First-principles data

Q: What does r2SCAN+rVV10 give for CuLa₃SiSe₇ (P6₃)?
A: The field gradient Vzz (La) is -7.73 ×10²¹ V/m², the field gradient's asymmetry (La) is 0.81, the quadrupole coupling size (La) is 38.5 MHz, the highest NQR line (La) is 7.67 MHz, the field gradient Vzz (Cu) is 6.98 ×10²¹ V/m² and the field gradient's asymmetry (Cu) is 0.00.

Task: estimate the r2SCAN+rVV10 result for PtMgSr₂ (R3m).
Answer: field gradient Vzz (Mg) 2.40 ×10²¹ V/m², field gradient's asymmetry (Mg) 0.00, quadrupole coupling size (Mg) 11.5 MHz and highest NQR line (Mg) 3.46 MHz

Task: estimate the r2SCAN result for Ce3PdPt2TlPb2 (Amm2).
Answer: field gradient Vzz (Pb) 16.8 ×10²¹ V/m² and field gradient's asymmetry (Pb) 0.10

Q: What does r2SCAN+rVV10 give for CsHg2AuCl8 (P-1)?
A: The field gradient Vzz (Cs) is -10.6 ×10²¹ V/m², the field gradient's asymmetry (Cs) is 0.82, the quadrupole coupling size (Cs) is 0.880 MHz and the highest NQR line (Cs) is 0.175 MHz.

Task: estimate the r2SCAN result for Al₂Mo₃Ge₄ (C2).
Answer: field gradient Vzz (Al) -1.83 ×10²¹ V/m², field gradient's asymmetry (Al) 0.40, quadrupole coupling size (Al) 6.49 MHz and highest NQR line (Al) 1.89 MHz

Task: estimate the r2SCAN result for AlCu₆Y₁₂ (Im-3).
Answer: field gradient Vzz (Y) -3.48 ×10²¹ V/m², field gradient's asymmetry (Y) 0.39, field gradient Vzz (Cu) 7.18 ×10²¹ V/m², field gradient's asymmetry (Cu) 0.86, quadrupole coupling size (Cu) 38.2 MHz and highest NQR line (Cu) 21.3 MHz

Q: What does r2SCAN give for Ce₂HSe₂F (P-6m2)?
A: The field gradient Vzz (F) is -5.01 ×10²¹ V/m² and the field gradient's asymmetry (F) is 0.06.

Q: What does r2SCAN give for Ti2CO (I41/amd)?
A: The field gradient Vzz (Ti) is -7.60 ×10²¹ V/m², the field gradient's asymmetry (Ti) is 0.84, the quadrupole coupling size (Ti) is 45.4 MHz, the highest NQR line (Ti) is 9.00 MHz, the field gradient Vzz (C) is -0.93 ×10²¹ V/m² and the field gradient's asymmetry (C) is 0.00.

Q: What does r2SCAN give for SnCs₂Te₃O₁₂ (R-3m)?
A: The field gradient Vzz (Te) is -17.4 ×10²¹ V/m² and the field gradient's asymmetry (Te) is 0.29.

Task: estimate the r2SCAN+rVV10 result for ordered TaTe₀.₅S₁.₅ (Imm2).
Answer: field gradient Vzz (Te) 28.1 ×10²¹ V/m² and field gradient's asymmetry (Te) 0.23

Q: What does r2SCAN+rVV10 give for Sr2NpS4 (Pbam)?
A: The field gradient Vzz (Sr) is 3.72 ×10²¹ V/m², the field gradient's asymmetry (Sr) is 0.87, the quadrupole coupling size (Sr) is 27.4 MHz and the highest NQR line (Sr) is 4.28 MHz.

Q: What does r2SCAN give for Tl2SeCl2F4 (I4/mmm)?
A: The field gradient Vzz (Tl) is 7.56 ×10²¹ V/m², the field gradient's asymmetry (Tl) is 0.00, the field gradient Vzz (Se) is -13.6 ×10²¹ V/m², the field gradient's asymmetry (Se) is 0.00, the field gradient Vzz (Cl) is 16.3 ×10²¹ V/m² and the field gradient's asymmetry (Cl) is 0.00.

Q: What does r2SCAN give for BaNiIrCu (R3m)?
A: The field gradient Vzz (Ba) is -18.5 ×10²¹ V/m², the field gradient's asymmetry (Ba) is 0.00, the quadrupole coupling size (Ba) is 106 MHz, the highest NQR line (Ba) is 52.8 MHz, the field gradient Vzz (Ni) is -7.67 ×10²¹ V/m² and the field gradient's asymmetry (Ni) is 0.00.

Q: What does r2SCAN give for MnLi₂SbSe₄ (P2/m)?
A: The field gradient Vzz (Mn) is 1.11 ×10²¹ V/m², the field gradient's asymmetry (Mn) is 0.32, the quadrupole coupling size (Mn) is 8.86 MHz, the highest NQR line (Mn) is 2.61 MHz, the field gradient Vzz (Sb) is 2.21 ×10²¹ V/m² and the field gradient's asymmetry (Sb) is 0.27.

Q: What does r2SCAN give for InMgGd (P-62m)?
A: The field gradient Vzz (Gd) is -12.1 ×10²¹ V/m², the field gradient's asymmetry (Gd) is 0.94, the quadrupole coupling size (Gd) is 372 MHz, the highest NQR line (Gd) is 212 MHz, the field gradient Vzz (Mg) is 0.24 ×10²¹ V/m² and the field gradient's asymmetry (Mg) is 0.91.

Q: What does r2SCAN+rVV10 give for NpHg₂Cs₂Se₅ (P2/c)?
A: The field gradient Vzz (Cs) is -7.38 ×10²¹ V/m², the field gradient's asymmetry (Cs) is 0.95, the quadrupole coupling size (Cs) is 0.612 MHz and the highest NQR line (Cs) is 0.118 MHz.

Q: What does r2SCAN give for Al₂Ir₂CoHf₂Mg (P-4m2)?
A: The field gradient Vzz (Al) is 0.07 ×10²¹ V/m², the quadrupole coupling size (Al) is 0.232 MHz and the highest NQR line (Al) is 0.069 MHz.

Task: estimate the r2SCAN result for BaMg2Zn3 (Cmcm).
Answer: field gradient Vzz (Ba) -3.19 ×10²¹ V/m², field gradient's asymmetry (Ba) 0.58, quadrupole coupling size (Ba) 18.2 MHz, highest NQR line (Ba) 9.59 MHz, field gradient Vzz (Mg) 0.28 ×10²¹ V/m² and field gradient's asymmetry (Mg) 0.75

Q: What does r2SCAN give for Na₃TeO₃F₃ (R3)?
A: The field gradient Vzz (F) is 13.5 ×10²¹ V/m² and the field gradient's asymmetry (F) is 0.05.

Task: estimate the r2SCAN+U+rVV10 result for KLiWBr6 (P-31c).
Answer: field gradient Vzz (K) -0.99 ×10²¹ V/m², field gradient's asymmetry (K) 0.00, quadrupole coupling size (K) 1.44 MHz, highest NQR line (K) 0.720 MHz, field gradient Vzz (Li) 0.00 ×10²¹ V/m² and field gradient Vzz (W) 29.9 ×10²¹ V/m²

Q: What does r2SCAN+rVV10 give for EuLiPSe₄ (Ama2)?
A: The field gradient Vzz (Li) is -0.094 ×10²¹ V/m², the field gradient's asymmetry (Li) is 0.48, the quadrupole coupling size (Li) is 0.091 MHz, the highest NQR line (Li) is 0.047 MHz, the field gradient Vzz (Eu) is -10.9 ×10²¹ V/m² and the field gradient's asymmetry (Eu) is 0.14.

Q: What does r2SCAN give for Be₂BaAsP (I4mm)?
A: The field gradient Vzz (Ba) is -6.01 ×10²¹ V/m², the field gradient's asymmetry (Ba) is 0.00, the quadrupole coupling size (Ba) is 34.3 MHz, the highest NQR line (Ba) is 17.1 MHz, the field gradient Vzz (Be) is -0.019 ×10²¹ V/m² and the field gradient's asymmetry (Be) is 0.65.

Q: What does r2SCAN+rVV10 give for Rb2NaOBr (P4/mmm)?
A: The field gradient Vzz (Rb) is -14.4 ×10²¹ V/m², the field gradient's asymmetry (Rb) is 0.34, the quadrupole coupling size (Rb) is 46.3 MHz, the highest NQR line (Rb) is 23.6 MHz, the field gradient Vzz (Na) is -5.86 ×10²¹ V/m² and the field gradient's asymmetry (Na) is 0.00.

Task: estimate the r2SCAN+U result for inverse spinel nickel cobaltite (Imma).
Answer: field gradient Vzz (Ni) 6.35 ×10²¹ V/m², field gradient's asymmetry (Ni) 0.62, quadrupole coupling size (Ni) 24.9 MHz and highest NQR line (Ni) 13.2 MHz